| Crystal | Symmetry | Functional | Result |
|---|---|---|---|
| triclinic Cs1 F8 H2 Tc1 | P-1 | r2SCAN | site moments (Tc) 1.08 μB |
| trigonal Br6 Ca1 Mn1 Na1 | P312 | r²SCAN+U+rVV10 | site moments (Mn) 4.18 μB; site moments (Br) -0.05 μB |
| tetragonal Ca1 Gd4 N4 O1 | I4/m | r2SCAN | site moments (Gd) 6.91 μB; site moments (N) -0.11 μB |
| KTiCl4 | C2/c | r²SCAN+U+rVV10 | site moments (Ti) 0.82 μB |
| monoclinic Cs2 F6 Gd1 Rb1 | P21/c | r2SCAN | site moments (Gd) 6.84 μB |
| monoclinic Al1 Cr2 Na3 Se6 | C2/m | r2SCAN | site moments (Al) 0.04 μB; site moments (Cr) 2.96 μB |
| monoclinic Ba3 Cu1 In1 | C2/m | r2SCAN | site moments (In) 0.20 μB |
| cubic Laves phase NbCo2 | - | r2SCAN | site moments (Nb) 0.29 μB; site moments (Co) 1.60 μB |
| triclinic Br6 Cs1 Na2 Ti1 | P1 | r²SCAN+U+rVV10 | site moments (Ti) 0.90 μB |
| rhombohedral Ce3 K3 Mg1 S8 | R-3m | r²SCAN+rVV10 | site moments (Ce) 0.39 μB |
| orthorhombic Ge4 Mn4 Ti3 | Immm | r2SCAN | site moments (Mn) 2.91 μB |
| monoclinic Mn1 Se6 Ti2 | C2/m | r²SCAN+rVV10 | site moments (Mn) 3.21 μB; site moments (Ti) 0.06 μB |
| K3Cu2PuCl9 | C2/m | r²SCAN+rVV10 | site moments (Cu) -0.28 μB; site moments (Pu) 4.48 μB |
| trigonal Ca1 Cl6 Np1 Rb1 | P-31c | r²SCAN+U | site moments (Np) 3.70 μB |
| orthorhombic Ni3 Pt2 | Fdd2 | r2SCAN | site moments (Pt) 0.37 μB |
| monoclinic Cl8 Cs1 V2 | C2/m | r²SCAN+U+rVV10 | site moments (V) 1.32 μB |